Calculated properties

compound	symmetry	case	theory	result
Hg2(AsO4)F	C2/c	oxygen on the fluorine site (O_F), in equilibrium with the phases into which the crystal would decompose	r2SCAN with HSE06 band edges	formation energy (charge -1, Fermi level at VBM) 2.93 eV
Ho6Ni2Ga	Immm	(100) surface, no spin	r²SCAN	γ_surf 1.21 J/m2
TiPtSi	F-43m	-	DFT-LDA	volume 16.3 A^3/atom
Eu(OH)Cl	P6_3mc	-	r²SCAN	number of 5d electrons per europium atom in filled states 0.8; barycentre of the filled part of the Eu 5d band referenced to the valence band edge Ev -6.16 eV; number of 4f electrons per europium atom in filled states 7.0; barycentre of the filled part of the Eu 4f band referenced to the valence band edge Ev -0.18 eV; number of 2p electrons per oxygen atom in filled states 4.9; barycentre of the filled part of the O 2p band referenced to the valence band edge Ev -6.37 eV
C5H4BrCl2CuN	C2/c	-	r2SCAN+rVV10	E above hull 272 meV/atom; atomisation energy per atom 4.51 eV/atom; D_calc 2.36 g/cm^3
AuGaSe2	Ibam	temperature: 600, bands: hse06, carriers: holes, doping: 19	r2SCAN's bands fitted to HSE06's (with spin-orbit coupling)	band-gap energy of the bands employed, from HSE06 with spin-orbit coupling (SOC) 0.96 eV
HfAuAl	F-43m	-	RPA@r2SCAN	ΔHf -0.50 eV/atom
La6Ag5Zn	Immm	-	r²SCAN	maximum ρλ over the transport axes 16.7 ×10⁻¹⁶ Ω m²
Tl2Hg3Se4	C2/c	-	r2SCAN+rVV10	effective mass of holes at 12° to the ab-plane normal 0.70 m0; hole effective mass along the b axis 1.2 m0; hole effective mass at 12° from the a axis 1.5 m0
BaGe2O5	Pbam	-	r2SCAN with independent particles and HSE06's gap, at 589 nm	optical birefringence at λ = 589 nm (provided ħω is below the direct bandgap) 0.073; real part of the refractive index at 589 nm (provided the direct gap exceeds the photon energy) 1.96
double perovskite Ba2LuRuO6	-	-	r2SCAN shifted to the HSE06 gap	linear absorption coefficient (direct transitions, 589 nm) 0.00 per μm; ideal solar cell efficiency for a 0.5 μm thick absorber with direct absorption only 5.4 %
Ba6Au5Sn	Immm	-	r²SCAN	Vzz(Sn) 7.26 ×10²¹ V/m²; quadrupole asymmetry parameter for tin 0.90
Au5Cu4Al	P4/mmm	Cd substituting for Au (next to 2 Au and 8 Cu), 1 in 20	PET-OMAD-S (machine-learned potential)	energy of substitution 0.04 eV
CaMgGe2S6	C2/c	-	r²SCAN	density of states effective mass for electrons 0.53 m0; CB effective density of states at 300 K 9.7e+18 cm⁻³; energy separation to the next conduction band 0.56 eV; hole eff. mass 1.3 m0; hole density-of-states effective mass 1.8 m0; effective density of states at the valence band edge at 300 K 6.2e+19 cm⁻³
Sc5Co	C2/m	-	r²SCAN	C11 123 GPa; C12 32.4 GPa; C13 27.7 GPa; C22 128 GPa; C23 39.2 GPa; C33 99.6 GPa
Ti2VO5	C2/c	-	Meep, on r2SCAN+U with the gap of HSE06	extinction ratio of the wire grid at 248 nm 17.4 dB; wire-grid transmittance T at λ = 248 nm 55 %